According to r2SCAN+U, pyrochlore Gd$_{2}$Mn$_{2}$O$_{7}$ has a total spin moment per formula unit of 20.00 μB.
At the r2SCAN meta-GGA level, Ti$_{6}$GeSi (space group P$\bar{4}$) shows a total spin moment per formula unit of 0.10 μB.
At the r2SCAN+rVV10 level, SnSi$_{3}$ (tin silicide) (space group P$\bar{4}$m2) shows a total spin moment per formula unit of 0.00 μB.
According to r2SCAN+rVV10, C$_{6}$H$_{8}$MnO$_{4}$ (space group C2/c) has a total spin moment per formula unit of 0.00 μB.
According to r2SCAN meta-GGA, Fe$_{3}$Co$_{2}$Al$_{3}$ intermetallic (space group R3m) has a total spin moment per formula unit of 0.00 μB.
At the r2SCAN meta-GGA level, W$_{2}$Tc$_{3}$Al intermetallic (space group P4/mmm) shows a total spin moment per formula unit of 0.00 μB.
At the r2SCAN meta-GGA level, SrCa$_{2}$O$_{2}$(O$_{2}$) (space group P4/nmm) shows a total spin moment per formula unit of 0.00 μB.
According to SCAN+rVV10, Mo$_{2}$InGaO$_{8}$ (molybdenum indium gallium oxide) (space group C2) (remark: another spin order may be lower) has a total spin moment per formula unit of 2.00 μB.
According to HSE06 hybrid DFT, Pb$_{3}$GeO$_{5}$ (space group P2$_{1}$) has a total spin moment per formula unit of 0.00 μB.
At the r2SCAN meta-GGA level, NaAg$_{3}$Ru$_{4}$O$_{12}$ (sodium silver ruthenium oxide) (space group R$\bar{3}$m) shows a total spin moment per formula unit of 0.00 μB.
At the r2SCAN meta-GGA level, Tl$_{2}$Ni$_{3}$S$_{4}$ (thallium nickel sulfide) (space group Fmmm) shows a total spin moment per formula unit of 0.00 μB.
At the r2SCAN+rVV10 level, D019 WIr$_{3}$ (space group P6$_{3}$/mmc) shows a total spin moment per formula unit of 0.00 μB.